Calculated properties

PET-OMat-S (machine-learned potential) gives ScZnAlO4 (space group Imma) a bulk modulus of 162 GPa. r2SCAN+U gives rhombohedral Mn3W(PO4)6 (space group No. 146) a Curie temperature of 28 K, a mean field temperature of 43 K, a Curie Weiss temperature of 7.2 K, a magnon bandwidth of 14 meV, a spin wave stiffness of 75 meV Å² and an exchange stiffness of 0.22 pJ/m. DFT (r2SCAN) gives a substitutional tin impurity at the germanium site (Sn_Ge) (next to 6 Ni and 3 Pd) in trigonal PdNiGe (space group No. 157) (substituted fraction x = 1/9) a lattice constant a of 6.230 Å, a lattice constant c of 3.659 Å, a mean distance from the doped site to its 9 nearest neighbours of 2.544 Å and a change in volume per atom of 2.212 %. MACE-MPA-0 (machine-learned potential) predicts that trigonal HgCd2SSe2 (space group No. 156) has a volume of 23.1 Å³/atom. DFT (r2SCAN) gives rhombohedral Sc4NiPt2Zn (space group No. 166) a width of hyperbolic range of 0.00 eV and a mean interband ε2 from 800 to 2500 nm of 24. r2SCAN with HSE06 band edges gives a substitutional lithium impurity at the cadmium site (Li_Cd) in monoclinic Cd3O2S (space group No. 9) (4a site at x = 0.06, y = 0.4, z = 0.04, growth conditions giving the lowest defect formation energy) a formation energy with Fermi level in mid gap of 1.81 eV. DFT (r2SCAN) predicts that tetragonal MgZn3S4 (space group No. 121) has a largest Pockels coefficient of 1.57 pm/V, a largest n3r of 17.3 pm/V and a largest n3r over the permittivity along the field of 2.18 pm/V. PBE0 predicts that the hydrogen–aluminum complex (H_i–Al_Si) in α-quartz silicon dioxide (space group No. 154) has a transition level above valence band (+1/0) of 0.55 eV. DFT (r2SCAN) predicts that Sc8Rh2Al (space group Imm2) has a width of hyperbolic range of 0.00 eV and a mean interband ε2 from 800 to 2500 nm of 35. r2SCAN with HSE06 band edges predicts that a substitutional magnesium impurity at the indium site (Mg_In) in monoclinic In3AlN4 (space group No. 8) (position 2a, x/a = 0, y/b = 0, z/c = 0) (remark: further charges may be stable) has a transition level below conduction band (0/-1) of 1.25 eV. DFT (r2SCAN) predicts that YPt4In6 (space group I-42m) has a unscreened plasma energy of free electrons of 2.90 eV, a least unscreened plasma energy over polarisations of 2.54 eV, a lowest plasmon of 11.94 eV, a sunlight absorbed by an opaque piece of 49 %, a daylight through a 10 nm film of 16 % and a width of hyperbolic range of 0.00 eV. DFT (r2SCAN) predicts that C on Ga's site next to Ge on Ga's site in wurtzite GaN (space group P63mc) (remark: at or just beyond a band edge in HSE06) has a transition level above valence band (+1/0) of 2.70 eV. DFT (PBEsol) predicts that cubic Pd7Co (space group No. 225) has a lowest optical phonon at the zone centre (negative if imaginary) of 79.12 cm⁻¹. r2SCAN+rVV10 gives hexagonal AlN(0001)B covered by hexagonal Ta2AlC(0001), coincidence cell 2 (remark: this method failed a lab check: work of separation) a work of separation of 4.84 J/m². DFT (r2SCAN) gives orthorhombic Cs3ReO5 (space group No. 63) an electronic permittivity of 3.13, an ionic permittivity of 7.10, a refractive index of 1.77, a birefringence of 0.115, a reflectance below the gap of 0.077 and an electronic polarisability of 19.3 Å³ per formula unit. hybrid DFT (HSE06) predicts that a substitutional strontium impurity at the yttrium site (Sr_Y) in melt-quenched amorphous YO (atomic ratio Y:O = 40:60) (arithmetic mean over sites) (remark: this method failed its lab check; a learned potential made the glass) has a transition level above valence band (0/-1) of 1.02 eV and a transition level below conduction band (0/-1) of 4.17 eV.